Simulation summary

We ran MACE-MPA-0 (machine-learned potential) on GaCr (space group #129) and found that its conventional cell volume (4 atoms) is 55.20 Å³.

We ran DFT (r2SCAN) on MgBa3Se4 (space group #221) and found that its conventional cell volume is 269.2 Å³ and its number of formula units Z is 1.

We ran r2SCAN+rVV10 on SnRb2Te4 (space group #2) and found that its conventional cell volume is 586.7 Å³, its number of atoms in the cell is 14 and its volume per atom is 41.91 Å³.

We ran r2SCAN+rVV10 on GdBr2F (space group #194) and found that its conventional cell volume (Z = 2) is 194.5 Å³ and its volume per atom is 24.31 Å³.

We ran r2SCAN+rVV10 on Co4MgCaO8 (space group #38) and found that its conventional cell volume (Z = 2) is 249.2 Å³.

When tetragonal cobalt monoselenide is calculated with DFT (r2SCAN), the conventional cell volume is 77.36 Å³, the number of atoms in the cell is 4 and the volume per atom is 19.34 Å³.

We ran DFT (r2SCAN) on Sn2Ge3Pb3 (space group P3m1) and found that its conventional cell volume (8 atoms) is 262.2 Å³ and its volume per atom is 32.78 Å³.

When SrSHI (space group #186) is calculated with r2SCAN+rVV10, the conventional cell volume is 234.4 Å³, the number of formula units Z is 2 and the volume per atom is 29.30 Å³.